{"compound": "ZrMo3", "space_group": "Pm-3n", "method": "r2SCAN", "unit cell volume [Å³]": 138.8, "number of atoms in the cell": 8}
{"compound": "RuAuSn4", "space_group": "P4/mmm", "method": "rVV10", "unit cell volume [Å³]": 146.6, "number of formula units Z": 1, "volume per atom [Å³]": 24.44}